Within DFT-r2SCAN, orthorhombic MgTi4 (Immm) is found to have a mean Bader basin volume (Mg) of 7.5 Å³ and a mean Bader basin volume (Ti) of 21.2 Å³.

Within DFT-r2SCAN, monoclinic CaPd2Sn2 (C2/m) is found to have a mean Bader basin volume (Ca) of 15.4 Å³, a mean Bader basin volume (Pd) of 23.8 Å³ and a mean Bader basin volume (Sn) of 25.6 Å³.

Within r²SCAN+rVV10, C6H14Cl2N8Sn (P21/c) is found to have a mean Bader basin volume (Sn) of 13.8 Å³, a mean Bader basin volume (C) of 9.6 Å³, a mean Bader basin volume (N) of 13.6 Å³, a mean Bader basin volume (H) of 5.4 Å³ and a mean Bader basin volume (Cl) of 34.3 Å³.

Within DFT-r2SCAN, BaIrPd2Ga4 (R-3m) is found to have a mean Bader basin volume (Ba) of 29.1 Å³, a mean Bader basin volume (Ir) of 19.1 Å³, a mean Bader basin volume (Pd) of 20.7 Å³ and a mean Bader basin volume (Ga) of 16.4 Å³.

orthorhombic Ti3Zn2Ga (Cmmm) was studied in DFT-r2SCAN, where its mean Bader basin volume (Ti) equals 12.1 Å³, its mean Bader basin volume (Zn) equals 18.2 Å³ and its mean Bader basin volume (Ga) equals 20.2 Å³.

Within DFT-r2SCAN, orthorhombic Nd4Ni7In8 (Cmmm) is found to have a mean Bader basin volume (Nd) of 20.8 Å³, a mean Bader basin volume (Ni) of 16.3 Å³ and a mean Bader basin volume (In) of 22.7 Å³.

monoclinic Cs2MgCrBr6 (C2/m) was studied in r²SCAN+U+rVV10, where its mean Bader basin volume (Cs) equals 37.6 Å³, its mean Bader basin volume (Mg) equals 5.9 Å³, its mean Bader basin volume (Cr) equals 12.3 Å³ and its mean Bader basin volume (Br) equals 36.7 Å³.

Within r²SCAN+rVV10, cubic Cs4RbCa3Br12 (Im-3m) is found to have a mean Bader basin volume (Cs) of 44.4 Å³, a mean Bader basin volume (Rb) of 23.7 Å³, a mean Bader basin volume (Ca) of 13.3 Å³ and a mean Bader basin volume (Br) of 44.7 Å³.